{"formula": "NbTaTi2Si4", "sg": "Pmmm", "case": "neutral Ti vacancy (next to 8 Si and 4 Ta), 32-atom cell", "xc": "SCAN", "DOS within ~0.4 eV of EF [states/eV per atom]": 0.449}
{"formula": "TaN", "sg": "P-3m1, #164", "case": "carbon-for-nitrogen substitution (C_N), (0001)-oriented, in-plane biaxial strain of -1.5%, 1 of 18 sites doped", "xc": "DFT (r2SCAN)", "DOS within ~0.4 eV of EF [states/eV per atom]": 0.208}
{"formula": "Ag4B3C", "sg": "P-6m2, #187", "xc": "LAK", "DOS within ~0.4 eV of EF [states/eV per atom]": 0.216}
{"formula": "Zr4MoC5", "sg": "R-3m, #166", "xc": "DFT (PBE)", "DOS within ~0.4 eV of EF [states/eV per atom]": 0.256}